Simulation summary

- Na2AgAuSe2 [P-6m2]: LDA cell volume V (6 atoms) 127.5 Å³
- Pd₅Zr [F-43m, No. 216]: EAM (force field) unit cell volume 397.1 Å³, number of formula units Z 4
- MnFe₇ [Cmmm, No. 65]: PBEsol cell volume V (Z = 2) 172.7 Å³
- In6S7 [P21/m]: optB88-vdW unit cell volume (Z = 2) 617.0 Å³
- Ga₃PdSr [I4mm, No. 107]: PBEsol unit-cell volume (10 atoms) 200.3 Å³
- fluorite-type Ga₂Pt [Fm-3m, No. 225]: PBEsol volume of the unit cell (12 atoms) 208.5 Å³, volume per atom 17.38 Å³
- Mo2B [P-31m]: r2SCAN unit cell volume 117.9 Å³, number of formula units Z 3
- MnVRbO₆ [Imma, No. 74]: LDA volume of the unit cell 445.3 Å³, number of formula units Z 4, volume per atom 12.37 Å³
- ν-DyBO3 [P-1]: r²SCAN0 unit cell volume 218.0 Å³, number of atoms in the cell 20
- VMgBrCl₃ [P2/m, No. 10]: r²SCAN+U unit cell volume 293.0 Å³, number of formula units Z 2
- Mn₄PdCo₃ [Im-3m, No. 229]: HSE06 (remark: doubtful) conventional cell volume (16 atoms) 231.5 Å³
- Mn2SSe2 [R-3m]: rVV10 cell volume V (hexagonal axes, Z = 3) 295.4 Å³
- SnHgCu₂Se₂S₂ [C2, No. 5]: r²SCAN+rVV10 volume of the conventional unit cell 361.6 Å³, number of atoms in the cell 16
- SrZnSn [P63/mmc]: r²SCAN+rVV10+SOC cell volume 166.1 Å³, number of formula units Z 2, volume per atom 27.69 Å³
- Ni₂BaCl₆ [P-1, No. 2]: r²SCAN+U unit-cell volume (Z = 4) 934.6 Å³
- HgLa₂ [P6₃/mmc, No. 194]: PBEsol cell volume V (Z = 2) 178.7 Å³
- 1T-HfSe₂: PET-OMat-S+D3(BJ) (machine-learned potential) volume of the unit cell (3 atoms) 72.81 Å³
- InF₃ [R-3c, No. 167]: revPBE+D3 unit cell volume (hexagonal axes, Z = 6) 366.7 Å³, volume per atom 15.28 Å³
- In₂Cu [Amm2, No. 38]: PET-OMAD-S (machine-learned potential) cell volume V (Z = 4) 256.7 Å³, volume per atom 21.39 Å³
- Co₅Mn₂Ca [P6₃/mmc, No. 194]: r2SCAN conventional cell volume 225.4 Å³, number of formula units Z 2, volume per atom 14.09 Å³
- La₂Gd₂ON₃ [Pm, No. 6]: HSE06 unit-cell volume 132.0 Å³, number of atoms in the cell 8
- ThFeO₃F₂ [C2/c, No. 15]: r2SCAN cell volume V 402.6 Å³, number of formula units Z 4
- Ti₁₇O₂₄S₁₀ [C2, No. 5]: r2SCAN conventional cell volume (Z = 2) 1517 Å³
- CdHg₂SeTe₂ [Cm, No. 8]: r²SCAN+rVV10 unit cell volume 391.9 Å³, number of atoms in the cell 12
- GaBiO₃ [Pc, No. 7]: r2SCAN volume of the unit cell 153.5 Å³, number of atoms in the cell 10
- NbTi₂Ge₆ [C222, No. 21]: PET-MAD-S 1.6 (machine-learned potential) volume of the unit cell (Z = 2) 285.5 Å³
- TiNa₄Se₄ [P-42₁c, No. 114]: r2SCAN conventional cell volume 468.5 Å³, number of formula units Z 2
- Mn₁₀ZnN₈ [C2/m, No. 12]: r2SCAN unit cell volume 391.4 Å³, number of formula units Z 2
- Mg2GeSe4 [Pnma]: PBE0 cell volume V 672.6 Å³, number of formula units Z 4
- SnSr₆O₈ [Fm-3m, No. 225]: N12 cell volume 1023 Å³, number of formula units Z 4
- GaCdNi [Amm2, No. 38]: PBEsol cell volume 200.2 Å³, number of formula units Z 4
- Os₂Ru₂CaSrAs₄ [C222, No. 21]: r2SCAN unit cell volume 382.6 Å³, number of formula units Z 2